Computed values

When P63/mmc CuAlO2(11-20) on R-3 MnTiO3(01-12) is calculated with r2SCAN+rVV10 with HSE06 band edges, the valence offset (film less substrate) is 0.431 eV and the conduction offset (film less substrate) is 0.578 eV.
We ran optB86b-vdW on cubic Ir3In in Pm-3m, #221 and found that its lowest optical phonon at the zone centre (negative if imaginary) is 96.99 cm⁻¹.
When hexagonal SrCaAs2 in P-62m, #189 is calculated with r2SCAN+rVV10 (remark: without LO-TO splitting), the highest zone-center phonon frequency is 242 cm-1.
When orthorhombic Sc3Mg2Hf2 in Cmmm, #65 is calculated with r2SCAN, the colour CIELAB (L*) is 79, the colour CIELAB (a*) is 1, the colour CIELAB (b*) is 0.00 and the colour CIELAB (C*) is 1.
When tetragonal Eu3Rh2B2N3 in I4/mmm, #139 is calculated with r2SCAN, the formation energy is -1.1 eV/atom.
We ran r2SCAN+U on tetragonal NiCoGaO4 in P4122, #91 and found that its distance to the next valence band of its spin is 0.00 eV.
When a-Ge19S8Se73 is calculated with r2SCAN+rVV10 (remark: a learned potential made the glass), the density is 4.010 g/cm³, the Young's modulus is 12.768 GPa, the mean coordination is 2.377, the mean bond length is 2.353 Å and the formation energy is -0.089 eV/atom.
We ran r2SCAN on orthorhombic Nb3V in Cmcm, #63 and found that its mean spins with what they induce (V) is 1.72 μB.
When monoclinic KAgZn3O4 in Cm, #8 (+2.4% biaxial strain in the (010) plane) is calculated with DD-r2SCANH, the theoretical band gap is 2.3 eV.
When orthorhombic Zr6Rh5Pt in Immm, #71 is calculated with r2SCAN, the unscreened plasma energy of free electrons is 4.56 eV, the least unscreened plasma energy over polarisations is 3.97 eV, the lowest plasmon is 11.62 eV, the plasmonic quality −ε1/ε2 at 633 nm is 0.45, the sunlight absorbed by an opaque piece is 38 % and the daylight through a 10 nm film is 42 %.
When Pb2Ti4O9F2 in C2/m is calculated with r2SCAN, the net magnetic moment is 0.0 μB/atom.
We ran r2SCAN on monoclinic LiAc2TcO6 in P21/c, #14 and found that its field gradient Vzz (Tc) is -11.1 ×10²¹ V/m², its field gradient's asymmetry (Tc) is 0.11, its quadrupole coupling size (Tc) is 34.7 MHz and its highest NQR line (Tc) is 5.78 MHz.
We ran HSE06 on monoclinic Ni3Sn4 in C2/m, #12 (+3.6% shear strain between [010] and [100]) and found that its lowest optical phonon at the zone centre (negative if imaginary) is 98.36 cm⁻¹.
When CaCN2 in R-3m is calculated with an estimate of Ce³⁺'s light (r2SCAN+U ΔSCF and a learned potential's force constants, scaled to measurement), the estimated energy of Ce³⁺'s 5d-4f emission is 2.79 eV.
When tetragonal RbTlI2 in P4/mmm, #123 is calculated with r2SCAN+rVV10, the electrons per atom (filled shells, Rb 4p) is 6.0, the band centre from the valence band top (filled shells, Rb 4p) is -10.02 eV, the electrons per atom (filled shells, Tl 6s) is 1.9, the band centre from the valence band top (filled shells, Tl 6s) is -4.15 eV, the electrons per atom (filled shells, Tl 6p) is 0.9 and the electrons per atom (filled shells, I 5p) is 5.5.
We ran r2SCAN on tetragonal Ni5InTe in P4/mmm, #123 and found that its states at the Fermi level is 0.59 per eV per atom.